{"formula": "Ti4VGa5", "sg": "P4/mmm", "case": "(110) surface, 3.9 Å film", "xc": "HSE06", "density of states within about 0.2 eV of the Fermi energy [states/eV per atom]": 0.174, "spin polarization near EF [%]": 36.06, "largest atomic spin magnetic moment [Bohr magnetons]": 2.389}
{"formula": "Ga₂NAs", "sg": "R3m, rhombohedral", "case": "at 12 GPa", "xc": "SCAN", "density of states within about 0.2 eV of the Fermi energy [states/eV per atom]": 0.104}
{"formula": "YNiRh", "sg": "P-6m2, hexagonal", "case": "using the YNiCu cell parameters", "xc": "PBEsol", "remark": "doubtful: the average over energy may be far from the value at the Fermi level itself, and can even change the other way", "density of states within about 0.2 eV of the Fermi energy [states/eV per atom]": 0.320}
{"formula": "Ta₃Ir₅", "sg": "Amm2, orthorhombic", "case": "at 12 GPa", "xc": "PBEsol", "density of states within about 0.2 eV of the Fermi energy [states/eV per atom]": 0.539}
{"formula": "Ta₃NbAsN₃", "sg": "Cm, monoclinic", "xc": "r2SCAN", "density of states within about 0.2 eV of the Fermi energy [states/eV per atom]": 0.057}
{"formula": "Cr6AlSi", "sg": "P4/mmm", "xc": "PBEsol+SOC", "remark": "doubtful", "density of states within about 0.2 eV of the Fermi energy [states/eV per atom]": 0.560, "largest atomic spin magnetic moment [Bohr magnetons]": 1.867, "largest orbital moment magnitude on any atom [Bohr magnetons]": 0.011}
{"formula": "TaWMo2", "sg": "C2/m", "xc": "optB88-vdW", "density of states within about 0.2 eV of the Fermi energy [states/eV per atom]": 0.428, "average band velocity magnitude at EF [10⁵ m/s]": 7.497}
{"formula": "Ru₃CoAl₄", "sg": "I4/mmm, tetragonal", "case": "under biaxial strain of +1% in the (110) plane", "xc": "PBEsol", "density of states within about 0.2 eV of the Fermi energy [states/eV per atom]": 0.676, "energy difference ΔE with respect to the unstrained lattice [meV/atom]": 2.747, "average in-plane stress (tensile positive) [GPa]": 3.539}
{"formula": "Ti₂Ir₇", "sg": "Fmmm, orthorhombic", "xc": "PBEsol", "density of states within about 0.2 eV of the Fermi energy [states/eV per atom]": 1.053}
{"formula": "HfNb₂MoC₄", "sg": "C2/m, monoclinic", "case": "[001] axis strained uniaxially by -0.75%", "xc": "LAK", "density of states within about 0.2 eV of the Fermi energy [states/eV per atom]": 0.408}
{"formula": "Co7In", "sg": "Fm-3m", "case": "at 5 GPa", "xc": "r2SCAN", "density of states within about 0.2 eV of the Fermi energy [states/eV per atom]": 0.787, "spin polarization near EF [%]": -66.63, "largest atomic spin magnetic moment [Bohr magnetons]": 1.938}
{"formula": "In₂GaNSb₂", "sg": "P3m1, trigonal", "case": "under biaxial strain of +1.5% in the (11-20) plane", "xc": "HSEsol", "density of states within about 0.2 eV of the Fermi energy [states/eV per atom]": 0.127}
{"formula": "FeCo₃Pt", "sg": "P2₁/m, monoclinic", "case": "under biaxial strain of -0.75% in the (001) plane", "xc": "r2SCAN", "density of states within about 0.2 eV of the Fermi energy [states/eV per atom]": 0.735, "spin polarization near EF [%]": -58.31, "largest atomic spin magnetic moment [Bohr magnetons]": 2.956}
{"formula": "BaPdGe₃", "sg": "I4mm, tetragonal", "case": "[110] axis strained uniaxially by -2%", "xc": "MS0", "density of states within about 0.2 eV of the Fermi energy [states/eV per atom]": 0.368, "energy difference ΔE with respect to the unstrained lattice [meV/atom]": 1.882, "uniaxial normal stress (compression negative) [GPa]": -1.833}
{"formula": "Y₃Se₂", "sg": "R-3c, rhombohedral", "case": "(11-20) facet, thickness t = 13.7 Å", "xc": "r2SCAN", "density of states within about 0.2 eV of the Fermi energy [states/eV per atom]": 0.724}
{"formula": "Hf₅Zn₂Al", "sg": "I4/mmm, tetragonal", "case": "using the Ti₅Zn₂Al cell parameters", "xc": "BEEF-vdW", "density of states within about 0.2 eV of the Fermi energy [states/eV per atom]": 0.718}
{"formula": "Ca2Pt3Ag", "sg": "R-3m", "xc": "r2SCAN+SOC", "density of states within about 0.2 eV of the Fermi energy [states/eV per atom]": 0.542}
{"formula": "PdCo₂Pt₅Ni₂", "sg": "P2/m, monoclinic", "case": "[100] axis strained uniaxially by +2%", "xc": "vdW-DF2", "density of states within about 0.2 eV of the Fermi energy [states/eV per atom]": 1.229, "spin polarization near EF [%]": -47.34, "largest atomic spin magnetic moment [Bohr magnetons]": 1.825}
{"formula": "SnTe₂", "sg": "P-3m1, trigonal", "case": "(0001) facet, thickness t = 11.4 Å", "xc": "HSE06", "density of states within about 0.2 eV of the Fermi energy [states/eV per atom]": 0.207}
{"formula": "VGaO₂", "sg": "R-3m, rhombohedral", "case": "(11-20) facet, thickness t = 6.9 Å", "xc": "r2SCAN", "density of states within about 0.2 eV of the Fermi energy [states/eV per atom]": 0.558}
{"formula": "ZrTi4C5", "sg": "I4/m", "case": "on the lattice of TaTi4C5", "xc": "SCAN", "density of states within about 0.2 eV of the Fermi energy [states/eV per atom]": 0.127}
{"formula": "Pd₂InCu₃", "sg": "P4/mmm, tetragonal", "xc": "HSE06", "density of states within about 0.2 eV of the Fermi energy [states/eV per atom]": 0.209}
{"formula": "TaCo₂Al₅", "sg": "I4/mmm, tetragonal", "xc": "HISS+SOC", "density of states within about 0.2 eV of the Fermi energy [states/eV per atom]": 0.102, "GH [GPa]": 130.9, "E_Hill [GPa]": 312.0, "elastic stiffness constant C11 [GPa]": 344.3, "elastic stiffness constant C12 [GPa]": 87.48, "elastic stiffness constant C13 [GPa]": 89.25}
{"formula": "Ti5Ga3", "sg": "Cmmm", "xc": "LDA", "density of states within about 0.2 eV of the Fermi energy [states/eV per atom]": 0.825}
{"formula": "Sr2AuAl", "sg": "R3m", "xc": "HSE06", "density of states within about 0.2 eV of the Fermi energy [states/eV per atom]": 0.662, "average band velocity magnitude at EF [10⁵ m/s]": 4.522}
{"formula": "Nb", "case": "uniaxially strained by -3% along [001], zero transverse strain", "xc": "LAK", "density of states within about 0.2 eV of the Fermi energy [states/eV per atom]": 1.483, "average band velocity magnitude at EF [10⁵ m/s]": 5.615, "energy difference ΔE with respect to the unstrained lattice [meV/atom]": 14.08, "uniaxial normal stress (compression negative) [GPa]": -7.418}
{"formula": "Sc2FeAl4Sn2", "sg": "I4/mmm", "xc": "r2SCAN", "density of states within about 0.2 eV of the Fermi energy [states/eV per atom]": 0.287, "GH [GPa]": 48.85, "E_Hill [GPa]": 124.1, "elastic stiffness constant C11 [GPa]": 183.3, "elastic stiffness constant C12 [GPa]": 42.03, "elastic stiffness constant C13 [GPa]": 44.81}
{"formula": "WMoIrRu", "sg": "Pmmm, orthorhombic", "xc": "rev-vdW-DF2", "density of states within about 0.2 eV of the Fermi energy [states/eV per atom]": 0.773, "average band velocity magnitude at EF [10⁵ m/s]": 6.118}
{"formula": "ZrAlMoN₃", "sg": "I4mm, tetragonal", "xc": "PBEsol", "density of states within about 0.2 eV of the Fermi energy [states/eV per atom]": 0.416}
{"formula": "MoC", "sg": "Cmcm", "case": "at 12 GPa", "xc": "LDA", "density of states within about 0.2 eV of the Fermi energy [states/eV per atom]": 0.449, "average band velocity magnitude at EF [10⁵ m/s]": 6.186}
{"formula": "Cu₃Fe₂Co", "sg": "Pm, monoclinic", "xc": "PBEsol", "density of states within about 0.2 eV of the Fermi energy [states/eV per atom]": 0.799, "spin polarization near EF [%]": -52.09, "largest atomic spin magnetic moment [Bohr magnetons]": 2.421}
{"formula": "GaBAsSb", "sg": "Pmm2", "case": "at 6 GPa", "xc": "TPSS", "density of states within about 0.2 eV of the Fermi energy [states/eV per atom]": 0.050}